Computed values

Within r2SCAN, a neutral iron monovacancy in trigonal MnFeGe [P3̄m1, trigonal] (Fe-rich) is found to have an unrelaxed E_form of 0.00 eV and a total moment difference (final − initial) of -1.9 Bohr magnetons.
Within r2SCAN+SOC, Ag2CdGeTeSe3 [Cm] (remark: doubtful: it includes the strain energy of another functional's geometry) is found to have an alloy formation enthalpy from the I4̄2m parent compounds Ag₂CdGeTe₄ and Ag₂CdGeSe₄ of 6.415 meV/atom.
tetragonal IrCu₈ [I4/mmm, tetragonal] was studied in r2SCAN, where its N(EF) with SOC equals 0.44 per eV per atom and its cohesive energy with SOC equals 4.13 eV per atom.
Within PBEsol, Mg2Si2PSb2As [C2] is found to have a longitudinal wave velocity of the polycrystalline aggregate of 4.802 km s⁻¹, a transverse acoustic velocity vT in polycrystalline form of 2.502 km s⁻¹ and a Debye characteristic temperature from elastic data of 283.0 K.